PdGe in contact with Si(111); r2SCAN; interface energy 0.365 J/m²